Computed values

When Pb2Ag5O6 (P-31m) is calculated with DFT-PBE, the conventional cell volume is 206.5 Å³, the number of atoms in the cell is 13 and the volume per atom is 15.89 Å³. We ran DFT-PBEsol on RhTiAs (F-43m) and found that its unit cell volume (Z = 4) is 197.4 Å³.